Sc4C2SbTe (P-6m2) / DFT (r2SCAN) / formation energy -0.9 eV/atom
LiMg2RuH7 (P63/mmc), Mg vacancy, in equilibrium with the phases into which the crystal would decompose / r²SCAN with HSE06 band edges (remark: further charges may be stable) / formation energy with Fermi level in mid gap 2.43 eV
SrThP2S8 (P42/mbc), at 300 K / r²SCAN+rVV10 / lattice thermal conductivity within one 100 nm grain (a) 0.85 W/(m K) / lattice thermal conductivity within one 100 nm grain (b) 0.85 W/(m K) / lattice thermal conductivity within one 100 nm grain (c) 1.4 W/(m K)
SrTiO3 (R-3c), Ti on Sr's site / DD-RSH-CAM (remark: further charges may be stable; By its imaginary polar vibration the perfect crystal would distort at 0 K, and these numbers are for the undistorted form) / transition level above valence band (+2/+1) 2.65 eV
Y5Mg4Al4 (I4/m) / DFT (r2SCAN) / formation energy -0.3 eV/atom
Mg2Ge2As3P (C2) / DFT (r2SCAN) / elastic constant (C46) 3.1 GPa
TaCoIrAl (F-43m) / DFT (r2SCAN) / electrons per atom (filled shells, Al 3p) 2.5 / band centre from the valence band top (filled shells, Al 3p) -4.19 eV
Ti7TaN8 (Fm-3m) / DFT (r2SCAN) / magnetic moment 0.0 μB/atom
Zr(0001) on YF3(010) (β-YF3 structure) / r²SCAN+rVV10 (remark: this method failed a lab check: a work of adhesion's change between two substrates) / work of separation 0.840 J/m² / work of adhesion (at most twice the metal's surface energy) 0.844 J/m² / contact angle 125 degrees
Li2Mg3PaSe6 (C2/m) / DFT (r2SCAN) / nearest neighbours (Mg–Se) 2.75 Å / nearest neighbours (Li–Se) 2.81 Å / nearest neighbours (Pa–Se) 2.84 Å
Cu2GeS3 (Imm2), holes / r²SCAN+SOC (remark: The undoped crystal's own electrons and holes change the coefficient by 10 μV/K or more up to 10²⁰ per cm³ at 300 K, up to 10²⁰ at 600 K and up to 10²¹ at 900 K, and the second set's often at heavier doping and lower temperature too. Those values, of which some even have their sign reversed, hang on the overlap, and on giving electrons and holes the same relaxation time. r2SCAN can close a real gap. HSE06 gives these bands a gap of 0.65 eV) / Seebeck coefficient at 900 K (doping 1e+18 per cm³) -50 μV/K / Seebeck coefficient at 900 K (doping 1e+19 per cm³) -46 μV/K / Seebeck coefficient at 900 K (doping 1e+20 per cm³) -8 μV/K / Seebeck coefficient at 900 K (doping 1e+21 per cm³) 99 μV/K
ZnFe2F6 (P42/mnm) / r²SCAN+U / rms displacement along one axis at 298 K (Zn) 0.086 Å / rms displacement along one axis at 298 K (Fe) 0.083 Å / rms displacement along one axis at 298 K (F) 0.110 Å
amorphous SiO2, Ba on Si's site / hybrid DFT (HSE06) (remark: this method missed its lab check; a learned potential made the glass; HSE06 spreads holes too much in silica) / standard deviation over sites of the vertical level above valence band (charge -1 to 0) 0.24 eV / standard deviation over sites of the vertical level above valence band (charge -1 to -2) 0.56 eV / standard deviation over sites of the vertical level above valence band (charge -2 to -1) 0.06 eV
Fe6ZnSi (P4/mmm) / SOGGA11 / formation energy -0.1 eV/atom
HfSnO4 (Cmmm) / DFT (r2SCAN) / highest phonon frequency 779 cm-1 / mean phonon frequency 366 cm-1 / Debye temperature of the mean phonon frequency 703 K / widest phonon gap 0 cm-1 / zero point energy 68.1 meV/atom / isochoric specific heat at 298 K 0.313 J/(g K)
MnCo7 (P-6m2) / DFT-PBEsol (remark: doubtful) / formation energy 0.0 eV/atom